## (213̄1) hexagonal Sr₅Si₇ surface [P6̄2m, #189]
r²SCAN+rVV10 results
surface energy: 0.83 J/m²

## (101) tetragonal MoW₅ surface [P4/mmm, #123], 12.0 Å film
MS0 results
remark: doubtful: it includes the strain energy of another functional's geometry
surface energy: 4.02 J/m²